[r²SCAN] InGa2As3 (C2221): unit-cell volume = 589.0 Å³, number of formula units Z = 4, volume per atom = 24.54 Å³